orthorhombic Mn2BaNP (Cmcm) by PBEsol (remark: not the ground state) → cell volume 290.8 Å³, number of formula units Z 4
orthorhombic Cd3PdIr2 (Cmmm) by PBEsol → volume of the conventional unit cell (Z = 2) 194.7 Å³, volume per atom 16.22 Å³
WS2 (P-6m2) by r²SCAN+D3(BJ) → unit-cell volume 166.5 Å³, number of atoms in the cell 9
orthorhombic TiMnCoO4 (Imma) by r²SCAN+U → unit cell volume (28 atoms) 315.3 Å³, volume per atom 11.26 Å³
trigonal CuNiCo (P3m1) by LDA → unit-cell volume 31.04 Å³, number of formula units Z 1
Cs4Na3LiSe4 (I-42m) by PET-OMAD-S+D3(BJ) (machine-learned potential) → unit cell volume 705.1 Å³, number of atoms in the cell 24
orthorhombic VAgK2S4 (Fddd) by PBE → volume of the conventional unit cell (64 atoms) 1752 Å³, volume per atom 27.37 Å³
trigonal InBNP (P3m1) by LDA → cell volume 105.2 Å³, number of atoms in the cell 8
hexagonal Pd5Sr (P6/mmm) by r2SCAN → unit cell volume 111.3 Å³, number of atoms in the cell 6
triclinic Zn4Cd6S6Te3Se (P1) by Stillinger-Weber (force field) → unit cell volume 508.6 Å³, number of formula units Z 1
trigonal MgPbCaTe3 (P3m1) by r²SCAN+rVV10 → conventional cell volume 184.9 Å³, number of atoms in the cell 6
tetragonal Pd5Mn4 (I4/mmm) by PET-OMat-S (machine-learned potential) (remark: not the ground state) → cell volume (18 atoms) 271.3 Å³, volume per atom 15.07 Å³
trigonal Te by PET-OMAD-S (machine-learned potential) → unit cell volume 95.48 Å³, number of atoms in the cell 3, volume per atom 31.83 Å³
Ag2CuPdF6 (P21/c) by r²SCAN+U → unit cell volume 264.4 Å³, number of formula units Z 2
rhombohedral AlZr2C (R3m) by HSE06 → cell volume V (hexagonal axes) 206.7 Å³, number of atoms in the cell 12
tetragonal Al2AuIr2FeTi2 (P-4m2) by r2SCAN → volume of the conventional unit cell 115.4 Å³, number of atoms in the cell 8